| formula | space group | case | functional | result |
|---|---|---|---|---|
| rhombohedral SrThAs$_{2}$ (strontium thorium arsenide) | R$\bar{3}$m, rhombohedral | - | r²SCAN+rVV10 | net magnetic moment μ 0.0 μ_B/atom |
| orthorhombic SrIr$_{2}$Si$_{2}$ (strontium iridium silicide) | Fddd, orthorhombic | - | r2SCAN | B$_{0}$ 131 GPa |
| cubic CsAlO$_{2}$ (cesium aluminum oxide) | Fd$\bar{3}$m, cubic | valence-band holes | HSE06+SOC | maximum S²σ/τ at 300 K 36 ×10¹⁰ W/(m K² s); maximum S²σ/τ at 600 K 57 ×10¹⁰ W/(m K² s); maximum S²σ/τ at 900 K 67 ×10¹⁰ W/(m K² s) |
| AgAuZn2 | Fm-3m | - | PBEsol+SOC | temperature coefficient of resistivity at 300 K 0.34 % per K; volume resistivity at 77 K 1.6 micro-ohm cm; 300 K resistivity of a 8 nm line along the most conductive of the three axes 18 micro-ohm cm; electronic mean free path λ at T = 300 K weighted by contribution to the current 13 nm; Drude scattering time τ at 300 K 8.4 fs; κ$_{e}$ (Wiedemann–Franz, 300 K) 100 W/mK |
| monoclinic CsLiPbS$_{2}$ (cesium lithium lead sulfide) | C2/m, monoclinic | - | HSE06 | theoretical min. direct gap 2.65 eV; theoretical band gap in the presence of spin-orbit coupling 2.42 eV; theoretical min. direct gap (incl. SOC) 2.45 eV |
| rhombohedral Li$_{2}$Mn$_{3}$I$_{8}$ (lithium manganese iodide) | R$\bar{3}$m, rhombohedral | - | r²SCAN+rVV10 | ρ$_{calc}$ 4.65 g/cc; energy relative to competing phases 42 meV per atom; cohesive energy of the solid 2.88 eV atom⁻¹ |
| monoclinic BaCa$_{2}$PbI$_{8}$ (barium calcium lead iodide) | P2/m, monoclinic | - | r²SCAN+rVV10 | mean atomic volume 44 A^3/atom |
| cementite-type Cr$_{3}$C | - | (001) face, 8.9 Å thick film | r2SCAN | workfunction 4.6 eV |